Simulation summary

La2Cu15Al2 (space group R-3m)
functional: r²SCAN
London magnetic penetration depth of the defect-free crystal (r2SCAN plus any SOC correction): 65 nm
intrinsic coherence length ξ0 (r²SCAN, SOC-corrected where applicable): 500 nm
λep⟨(ħω)²⟩ in r²SCAN, including any correction for spin–orbit coupling: 125 meV²
logarithmic average phonon frequency ω_log in r2SCAN, including any spin-orbit correction: 12.2 meV